Compound, Space group, Case, Theory, Remark, Result
spinel Y2MgS4, -, "missing sulfur atom, at the allowed chemical potentials that minimize its formation energy", r2SCAN with HSE06 band edges, further charges may be stable, ΔHf (EF = E_VBM + Eg/2) 0.15 eV
Zr4IrCu, P4/mmm, -, MACE-MPA-0 (machine-learned potential), -, C44 72.13 GPa; highest phonon frequency at q = 0 for the cell used in the calculation 208.8 cm-1; isotropic Poisson ratio (VRH) 0.344; polycrystalline longitudinal sound velocity 4.934 km s⁻¹; polycrystalline transverse sound velocity 2.408 km s⁻¹; θD from the mean sound velocity 299.2 K
BSe2, P21/c, -, DFT-HSE06, -, calculated Eg (direct) 2.67 eV; calculated energy gap including spin-orbit interaction 2.61 eV
CrMn2GeN, I4/mcm, -, DFT-r2SCAN, -, volume 13 Å³/atom
AuZn11In, C2/m, -, DFT-r2SCAN, -, closest Zn–Zn contact distance 2.50 angstrom; shortest Au–Zn distance 2.55 angstrom; shortest Zn–In distance 3.17 angstrom
CrCo6Ga5, Cmmm, -, DFT-r2SCAN, -, number of 3d electrons per chromium atom in filled states 5.1; occupied Cr 3d band center relative to the Fermi level -1.90 eV; number of 3d electrons per cobalt atom in filled states 8.0; occupied Co 3d band center relative to the Fermi level -1.82 eV; number of 4s electrons per gallium atom in filled states 1.1; occupied Ga 4s band center relative to the Fermi level -7.64 eV
MnFe2Sb3, P63/mcm, -, DFT-r2SCAN, not an altermagnet, current spin polarization P (maximized over direction) 0.00 %; maximum altermagnetic splitting ΔE_max 0.00 eV; average altermagnetic spin splitting 0.000 eV
TaCo2Al, Fm-3m, "under uniaxial strain of -2.25% in the [110] direction, other dimensions fixed", DFT-PBEsol, -, lowest optical-branch frequency at the BZ center (negative for an imaginary mode) 201.4 cm-1
LiTl2CrCl6, P-3m1, -, DFT-HSE06, -, largest unsigned sphere-projected magnetic moment among chromium sites 2.75 μ_B
SrPtIn4, Cmcm, "(100) surface, ending in SrPtIn4 over SrPtIn4", DFT-r2SCAN, -, azimuthally averaged tensile surface stress 1.3 N/m
Sn8GeSi, I-4, -, DFT-PBEsol, -, lowest optical-branch frequency at the BZ center (negative for an imaginary mode) 51.77 cm-1
Heusler Co2FeGe, Fm-3m, -, DFT-r2SCAN, -, root-mean-square displacement of Co along one axis at 0 K 0.038 angstrom; root-mean-square displacement of Fe along one axis at 0 K 0.038 angstrom; root-mean-square displacement of Ge along one axis at 0 K 0.037 angstrom